{"formula": "HfS", "sg": "I4_1md, no. 109", "case": "-1% biaxial strain in the (001) plane", "xc": "r2SCAN", "lowest optical phonon frequency at Γ (imaginary shown as negative) [cm-1]": 126.3}
{"formula": "Pd3AuIn", "sg": "Cmcm, no. 63", "xc": "r2SCAN", "mean atoms-in-molecules (AIM) charge on Pd [e]": -0.17, "mean atoms-in-molecules (AIM) charge on Au [e]": -0.35, "mean atoms-in-molecules (AIM) charge on In [e]": 0.87}
{"formula": "Rb2PtCd", "sg": "Cmcm, no. 63", "xc": "r2SCAN", "enthalpy of formation [eV atom⁻¹]": -0.11}
{"formula": "C8H18N3S3V", "sg": "P2_1, no. 4", "xc": "r2SCAN+rVV10", "stiffness matrix element C11 [GPa]": 25.8, "stiffness matrix element C12 [GPa]": 1.0, "stiffness matrix element C13 [GPa]": 11.4, "stiffness matrix element C22 [GPa]": 25.1, "stiffness matrix element C23 [GPa]": 8.7, "stiffness matrix element C33 [GPa]": 26.6}